{"formula": "2H-AlP", "xc": "DFT (PBE)", "unit cell volume [Å³]": 83.63, "number of formula units Z": 2}
{"formula": "Re3B", "sg": "Cmcm, #63", "xc": "r2SCAN0", "unit-cell volume (16 atoms) [Å³]": 193.1}
{"formula": "Fr2ZrW3O12", "sg": "C2, #5", "xc": "r2SCAN+U", "volume of the conventional unit cell (36 atoms) [Å³]": 581.0}
{"formula": "Ag3In3TeSe5", "sg": "Cm, #8", "xc": "hybrid DFT (HSE06)", "unit-cell volume (24 atoms) [Å³]": 567.6, "volume per atom [Å³]": 23.65}
{"formula": "K2CuPO4", "sg": "C2/m", "xc": "hybrid DFT (HSE06)", "unit-cell volume (Z = 4) [Å³]": 528.6}
{"formula": "MgPd4P2", "sg": "Cmmm, #65", "xc": "DFT (r2SCAN)", "cell volume V [Å³]": 216.6, "number of atoms in the cell": 14, "volume per atom [Å³]": 15.47}
{"formula": "AlB5P5As", "sg": "Pm", "xc": "rMS-RPBEl", "unit cell volume (Z = 1) [Å³]": 162.0}
{"formula": "Pb6Sn(CO3)7", "sg": "P63", "xc": "DFT (r2SCAN)", "unit cell volume (70 atoms) [Å³]": 943.6}
{"formula": "Co3Si4", "sg": "C2/m, #12", "xc": "SevenNet-0 (machine-learned potential)", "unit cell volume (Z = 2) [Å³]": 177.7}
{"formula": "SnC", "sg": "P6_3/mmc, #194", "xc": "rev-vdW-DF2", "unit-cell volume (4 atoms) [Å³]": 83.52, "volume per atom [Å³]": 20.88}
{"formula": "Mg4CdHgS6", "sg": "P2/m", "xc": "DFT (r2SCAN)", "conventional cell volume (12 atoms) [Å³]": 224.7}
{"formula": "Al3GaP2Bi2", "sg": "C2", "xc": "PET-MAD-S 1.6 (machine-learned potential)", "volume of the unit cell [Å³]": 409.6, "number of formula units Z": 2, "volume per atom [Å³]": 25.60}